Simulation summary

FeCo (space group Fd-3m) / r2SCAN / unit-cell volume 181.6 Å³ / number of formula units Z 8
Li3Ga2C3 (space group P-3m1, no. 164) / r2SCAN+rVV10 / unit-cell volume (16 atoms) 200.0 Å³
BaAu3 (space group R-3m, no. 166) / r2SCAN / unit-cell volume (hexagonal axes, 12 atoms) 315.4 Å³ / volume per atom 26.28 Å³
Ti2WIn (space group P4/mmm, no. 123) / vdW-DF3-opt2 / unit-cell volume (4 atoms) 68.79 Å³ / volume per atom 17.20 Å³
zinc-blende niobium(III) nitride (space group F-43m, no. 216) / MACE-MPA-0 (machine-learned potential) / unit-cell volume 103.8 Å³ / number of formula units Z 4 / volume per atom 12.98 Å³
HfTi2Ru3 (space group P-3m1, no. 164) / r2SCAN / unit-cell volume 91.62 Å³ / number of formula units Z 1 / volume per atom 15.27 Å³
Sc6BTe5 (space group C2/m, no. 12) / r2SCAN / unit-cell volume 579.1 Å³ / number of atoms in the cell 24 / volume per atom 24.13 Å³
Ti2Cr2CuTe8 (space group Imm2, no. 44) / PBEsol / unit-cell volume (Z = 2) 646.4 Å³